Simulation summary

* CsSrHTe in P-6m2, element: Sr: PBEsol, harmonic upper bound over lower bound of the lowest phononic bandgap from DFT-PBEsol (taken as 1 without a gap) 1.14, zero-point vibrational energy calculated with PBEsol 39.9 meV atom⁻¹, PBEsol vibrational entropy S_vib at 298 K 165.2 J/(mol K), PBEsol strontium phonon band center 104 cm-1, strontium mean force constant ⟨F⟩ calculated with PBEsol 68 N/m, single-axis r.m.s. vibration amplitude of strontium at 0 K calculated with the PBEsol functional 0.0482 Å
* CsLiThTe3 in Cmcm, element: Cs: PBEsol, harmonic upper bound over lower bound of the lowest phononic bandgap from DFT-PBEsol (taken as 1 without a gap) 1.73, zero-point vibrational energy calculated with PBEsol 22.1 meV atom⁻¹, PBEsol vibrational entropy S_vib at 298 K 276.6 J/(mol K), PBEsol cesium phonon band center 50 cm-1, cesium mean force constant ⟨F⟩ calculated with PBEsol 21 N/m, single-axis r.m.s. vibration amplitude of cesium at 0 K calculated with the PBEsol functional 0.0528 Å
* LiMgPdAl in F-43m: PBEsol, harmonic upper bound over lower bound of the lowest phononic bandgap from DFT-PBEsol (taken as 1 without a gap) 1.32, zero-point vibrational energy calculated with PBEsol 43.5 meV atom⁻¹, PBEsol vibrational entropy S_vib at 298 K 106.8 J/(mol K)
* K2NaSb in Cmcm, element: Na: PBEsol, harmonic upper bound over lower bound of the lowest phononic bandgap from DFT-PBEsol (taken as 1 without a gap) 1.22, zero-point vibrational energy calculated with PBEsol 17.4 meV atom⁻¹, PBEsol vibrational entropy S_vib at 298 K 192.0 J/(mol K), PBEsol sodium phonon band center 132 cm-1, sodium mean force constant ⟨F⟩ calculated with PBEsol 30 N/m, single-axis r.m.s. vibration amplitude of sodium at 0 K calculated with the PBEsol functional 0.0881 Å
* rhombohedral PrNiO3: PBEsol, harmonic upper bound over lower bound of the lowest phononic bandgap from DFT-PBEsol (taken as 1 without a gap) 1, zero-point vibrational energy calculated with PBEsol 57.0 meV atom⁻¹, PBEsol vibrational entropy S_vib at 298 K 109.0 J/(mol K)
* KNi2S3 in R-3m, element: Ni: PBEsol, harmonic upper bound over lower bound of the lowest phononic bandgap from DFT-PBEsol (taken as 1 without a gap) 1.14, zero-point vibrational energy calculated with PBEsol 42.0 meV atom⁻¹, PBEsol vibrational entropy S_vib at 298 K 173.4 J/(mol K), vibrational heat capacity at 298 K from PBEsol harmonic phonon calculations 133.2 J/(mol K), PBEsol nickel phonon band center 224 cm-1, single-axis r.m.s. vibration amplitude of nickel at 298 K calculated with the PBEsol functional 0.105 Å
* NeCs2PdBr6 in Fm-3m, element: Cs: PBEsol, harmonic upper bound over lower bound of the lowest phononic bandgap from DFT-PBEsol (taken as 1 without a gap) 1.33, zero-point vibrational energy calculated with PBEsol 18.3 meV atom⁻¹, PBEsol vibrational entropy S_vib at 298 K 508 J/(mol K), vibrational heat capacity at 298 K from PBEsol harmonic phonon calculations 243 J/(mol K), PBEsol cesium phonon band center 40 cm-1, single-axis r.m.s. vibration amplitude of cesium at 298 K calculated with the PBEsol functional 0.216 Å
* fergusonite YNbO4 in C2/c: PBEsol, harmonic upper bound over lower bound of the lowest phononic bandgap from DFT-PBEsol (taken as 1 without a gap) 1.05, zero-point vibrational energy calculated with PBEsol 67.6 meV atom⁻¹, PBEsol vibrational entropy S_vib at 298 K 113.4 J/(mol K)
* HfSi in Cmcm: PBEsol, harmonic upper bound over lower bound of the lowest phononic bandgap from DFT-PBEsol (taken as 1 without a gap) 1.92, zero-point vibrational energy calculated with PBEsol 44.0 meV atom⁻¹, PBEsol vibrational entropy S_vib at 298 K 53.8 J/(mol K)
* Rb4BaBi2 in R3m, element: Ba: PBEsol, harmonic upper bound over lower bound of the lowest phononic bandgap from DFT-PBEsol (taken as 1 without a gap) 1, zero-point vibrational energy calculated with PBEsol 10.6 meV atom⁻¹, PBEsol vibrational entropy S_vib at 298 K 422.8 J/(mol K), vibrational heat capacity at 298 K from PBEsol harmonic phonon calculations 173.6 J/(mol K), PBEsol barium phonon band center 57 cm-1, single-axis r.m.s. vibration amplitude of barium at 298 K calculated with the PBEsol functional 0.194 Å
* LiTlPo in Pnma: PBEsol, harmonic upper bound over lower bound of the lowest phononic bandgap from DFT-PBEsol (taken as 1 without a gap) 2.99, zero-point vibrational energy calculated with PBEsol 21.7 meV atom⁻¹, PBEsol vibrational entropy S_vib at 298 K 150.6 J/(mol K)
* BaPdBi in P63/mmc: PBEsol, harmonic upper bound over lower bound of the lowest phononic bandgap from DFT-PBEsol (taken as 1 without a gap) 1.08, zero-point vibrational energy calculated with PBEsol 15.2 meV atom⁻¹, PBEsol vibrational entropy S_vib at 298 K 156.0 J/(mol K)